Simulation summary

* wurtzite-derived Mg2SbN3(110) slab, top layer MgSbN2, then MgN, from the bulk band edges: HSE surface ionization energy 6.1 eV
* hexagonal Na6MnTe4 in #186: r2SCAN+rVV10 rms displacement along one axis at 298 K (Na) 0.188 Å, rms displacement along one axis at 298 K (Mn) 0.138 Å, rms displacement along one axis at 298 K (Te) 0.149 Å
* UO2(SeO4) in P21/c: r²SCAN elastic constant (C44) 30.7 GPa, elastic constant (C55) 30.3 GPa, elastic constant (C66) 10.2 GPa, elastic constant (C15) -4.5 GPa, elastic constant (C25) 2.1 GPa, elastic constant (C35) -8.5 GPa
* monoclinic K3Ca2TcO6 in #12: r²SCAN electrons per atom (filled shells, K 3p) 5.9, band centre from the valence band top (filled shells, K 3p) -13.97 eV, electrons per atom (filled shells, Tc 4d) 4.6, band centre from the valence band top (filled shells, Tc 4d) -4.10 eV, electrons per atom (filled shells, O 2p) 5.2, band centre from the valence band top (filled shells, O 2p) -3.02 eV
* trigonal CaI2 in #164: HSE calculated band gap 4.5 eV [measured: band gap = 6.0 eV]
* amorphous germanium-antimony-tellurium-sulfur (8 at.% Ge, 19 at.% Sb, 18 at.% Te and 55 at.% S): r2SCAN+rVV10 (remark: a learned potential made the glass; this method failed its lab check; its conductivities tend to be low) Allen-Feldman thermal conductivity (100 K) 0.143 W/(m K), Allen-Feldman thermal conductivity (150 K) 0.154 W/(m K), Allen-Feldman thermal conductivity (200 K) 0.160 W/(m K), Allen-Feldman thermal conductivity (250 K) 0.163 W/(m K), Allen-Feldman thermal conductivity (400 K) 0.167 W/(m K), Allen-Feldman thermal conductivity (500 K) 0.168 W/(m K)
* cubic Mg3AuIn in #221: r²SCAN states at Fermi level with spin-orbit coupling 0.28 per eV per atom
* TaWN2 in P-6m2: r²SCAN lowest optical phonon at the zone centre (negative if imaginary) 127.5 cm⁻¹
* Y2NiPd in P21/m: r²SCAN colour CIELAB (L*) 78, colour CIELAB (a*) -2, colour CIELAB (b*) 6, colour CIELAB (C*) 6
* Ca2RuSbO6 in P21/c, at 300 K: r²SCAN lattice thermal conductivity (a) 6.5 W/(m K), lattice thermal conductivity (b) 6.7 W/(m K), lattice thermal conductivity (c) 6.1 W/(m K)
* rhombohedral BeCd2Zn5Te8 in #160: r²SCAN lowest optical phonon at the zone centre (negative if imaginary) 18.65 cm⁻¹
* Y2ReO5 in I4/m: r2SCAN + spin-orbit coupling valence spin splitting 0.00 meV, valence spin splitting coefficient α 0.00 eV Å, conduction spin splitting 0.00 meV, conduction spin splitting coefficient α 0.00 eV Å
* tetragonal FeNi12Ge3 in #123: r²SCAN mean energy of a set of vacancies 1.23 eV
* Ba2InNbO6 in Fm-3m, La on Ba's site: r2SCAN with HSE06 band edges (remark: further charges may be stable) transition level above valence band (+1/0) 4.29 eV
* monoclinic BaPt2S4 in #11, at 300 K: r²SCAN frequency below which heat is carried in 100 nm grains (50%) 50 cm-1, frequency below which heat is carried in 100 nm grains (90%) 168 cm-1
* a-Si28.7Al10.1O38.6N22.6: r2SCAN+rVV10 (remark: a learned potential made the glass; this method failed its lab check; its conductivities tend to be low) Allen-Feldman thermal conductivity (600 K) 1.46 W/(m K)
* orthorhombic PbZrO3 in #74, n-type conduction: HSE06 + spin-orbit coupling Seebeck coefficient at 900 K (doping 1e+18 per cm³) -511 μV/K, Seebeck coefficient at 900 K (doping 1e+19 per cm³) -315 μV/K, Seebeck coefficient at 900 K (doping 1e+20 per cm³) -139 μV/K
* Li2CuMgF6 in P1: HSE sizes of the largest moments within atomic spheres (Cu) 0.83 μB
* orthorhombic ErScNi(201) slab in #62, no spin: r²SCAN work function 2.9 eV
* monoclinic Na2VF6 in #12: r2SCAN+U shifted to the HSE06 gap refractive index at 589 nm (at 43° from a) 1.51, refractive index at 589 nm (at 43° from c) 1.53, refractive index at 589 nm (along b) 1.53
* monoclinic double perovskite Sr2CrSbO6 in #12: r2SCAN+U elastic constant (C11) 312 GPa, elastic constant (C12) 91.5 GPa, elastic constant (C13) 110 GPa, elastic constant (C22) 313 GPa, elastic constant (C23) 98.4 GPa, elastic constant (C33) 313 GPa
* TaV2PtN in P4/mmm: r²SCAN mean Bader charge (Ta) 1.59 e, mean Bader charge (V) 1.19 e, mean Bader charge (Pt) -2.05 e, mean Bader charge (N) -1.91 e
* hexagonal Hf3GaC2 in #194: GGA-PBEsol bulk modulus 169 GPa
* Rh3Ta4O12 in Immm: r²SCAN volume 12 Å³/atom
* monoclinic SbS2 in #14: r2SCAN+rVV10 static dielectric constant 25
* orthorhombic La3Pt5Si in #74: r²SCAN mean Bader basin volume (La) 19.9 Å³, mean Bader basin volume (Pt) 23.5 Å³, mean Bader basin volume (Si) 10.9 Å³
* triclinic C26H36Cd2N2S6 in #2: r2SCAN+rVV10 hole mass (at 3° from [01−1]) 3.0 m_e
* monoclinic Pt8Si2P in #12: r²SCAN shear modulus 41 GPa, Young's modulus 116 GPa
* tetragonal V8N in #136: r²SCAN calculated band gap 0.0 eV
* a-Sn-Mg-Zr-Zn-O (cation ratio Sn:Mg:Zr:Zn = 42:30:20:8): r2SCAN+rVV10 (remark: a learned potential made the glass) density 5.46 g/cm³
* orthorhombic CaPt2Ga4 in #62: r²SCAN nearest neighbours (Pt–Ga) 2.53 Å, nearest neighbours (Ca–Ga) 3.00 Å
* rhombohedral K2Ge(IO3)6 in #148, promethium dopant on a potassium site (Pm_K): r2SCAN with HSE06 band edges (remark: further charges may be stable; 4f levels left out) transition level above valence band (+2/0) 3.05 eV, transition level below conduction band (+2/0) 1.48 eV